Calculated properties

We ran DFT-LDA on orthorhombic KO$_{8}$ [No. 22] and found that its cell volume V is 484.6 Å³ and its number of formula units Z is 4.

We ran DFT (PBE) on tetragonal Zr$_{2}$CN [No. 123] and found that its cell volume V is 50.38 Å³, its number of atoms in the cell is 4 and its volume per atom is 12.60 Å³.

When monoclinic KSnPS$_{4}$ [No. 4] is calculated with r2SCAN meta-GGA, the cell volume V is 367.4 Å³ and the number of formula units Z is 2.

When orthorhombic Hf$_{3}$N$_{4}$ [No. 62] is calculated with HSE06 hybrid DFT, the cell volume V (Z = 4) is 338.3 Å³.

When Ni8In2Sb [C2/m] is calculated with r2SCAN meta-GGA, the cell volume V (Z = 2) is 283.4 Å³.

When orthorhombic Pt$_{2}$GeSi [No. 26] is calculated with MACE-MPA-0 (machine-learned potential), the cell volume V is 127.7 Å³, the number of formula units Z is 2 and the volume per atom is 15.96 Å³.

We ran r2SCAN+rVV10 on monoclinic SrPbO$_{2}$ [No. 14] and found that its cell volume V (Z = 4) is 284.0 Å³ and its volume per atom is 17.75 Å³.

We ran DFT-LDA on cubic SnCl$_{2}$ [No. 225] and found that its cell volume V is 304.7 Å³ and its number of formula units Z is 4.

We ran DFT (PBEsol) on tetragonal MgSeO$_{4}$ [No. 82] and found that its cell volume V is 221.3 Å³ and its number of formula units Z is 2.

When hexagonal LaAlO$_{3}$ [No. 194] is calculated with AM05, the cell volume V (Z = 2) is 134.0 Å³.

We ran r2SCAN meta-GGA on KAlTe2 [I4/mcm] and found that its cell volume V is 523.8 Å³ and its number of atoms in the cell is 16.

When Cs2AuCl5 [I4mm] is calculated with r2SCAN+rVV10, the cell volume V (Z = 2) is 519.0 Å³ and the volume per atom is 32.44 Å³.

When tetragonal LaIr$_{4}$B$_{4}$ [No. 86] is calculated with r2SCAN meta-GGA, the cell volume V is 235.8 Å³ and the number of formula units Z is 2.

When tetragonal LiIn$_{2}$PS$_{2}$ [No. 115] is calculated with r2SCAN+rVV10, the cell volume V (Z = 2) is 280.8 Å³ and the volume per atom is 23.40 Å³.

We ran PBEsol+D3(BJ) on tetragonal CsRbH$_{2}$Cl$_{4}$ [No. 97] and found that its cell volume V is 403.5 Å³, its number of formula units Z is 2 and its volume per atom is 25.22 Å³.

We ran r2SCAN meta-GGA on triclinic Al$_{3}$Sc$_{6}$In$_{2}$GaN$_{12}$ [No. 2] and found that its cell volume V (Z = 1) is 257.8 Å³.

When tetragonal B$_{2}$AsN [No. 115] is calculated with HSE06 hybrid DFT, the cell volume V is 37.66 Å³, the number of atoms in the cell is 4 and the volume per atom is 9.414 Å³.

We ran PET-OMAD-S (machine-learned potential) on monoclinic In$_{4}$GaSb$_{2}$As$_{3}$ [No. 8] and found that its cell volume V is 589.4 Å³ and its number of formula units Z is 2.

We ran HSE06 hybrid DFT on rhombohedral LiZrAsS [No. 160] and found that its cell volume V (hexagonal axes) is 233.3 Å³ and its number of formula units Z is 3.

We ran AM05 on ZnCl2 [I-42d] and found that its cell volume V (Z = 4) is 334.2 Å³.

When orthorhombic W$_{3}$Mo [No. 63] is calculated with DFT (PBEsol), the cell volume V is 249.6 Å³, the number of formula units Z is 4 and the volume per atom is 15.60 Å³.

When Ba2Mg2AlGa5 [C222] is calculated with r2SCAN+D3(BJ)-ATM, the cell volume V is 468.0 Å³ and the number of formula units Z is 2.

We ran r2SCAN meta-GGA on Mg2Ag [I4/mmm] and found that its cell volume V is 116.0 Å³, its number of formula units Z is 2 and its volume per atom is 19.34 Å³.

We ran r2SCAN meta-GGA on orthorhombic Cu$_{6}$Zn$_{5}$Al [No. 65] and found that its cell volume V is 300.0 Å³ and its number of formula units Z is 2.